DFT results

When BeAgVO₄ in I-4, tetragonal is calculated with r2SCAN, the calculated energy band gap is 2.3 eV. When SrGeN2 in I-42d is calculated with HSE06, the calculated energy band gap is 4.0 eV. We ran HISS on CrRu₂Zn in P4/mmm, tetragonal and found that its calculated energy band gap is 0.0 eV. We ran HSE06 on Nb₅Ru in P4/mmm, tetragonal and found that its calculated energy band gap is 0.0 eV. We ran HSE06 on Ag₃RuBr₈ in C222, orthorhombic and found that its calculated energy band gap is 0.0 eV. We ran HSE06 on Tl₅BrF₄ in C2/m, monoclinic and found that its calculated energy band gap is 2.4 eV. When LuIr₂ in Fd-3m, cubic is calculated with r2SCAN, the calculated energy band gap is 0.0 eV. In experiments on it, the band gap is 0 eV (C15, a metal, no gap). When Rb₂Na₃H₅ in C2/m, monoclinic is calculated with HSE06, the calculated energy band gap is 4.2 eV.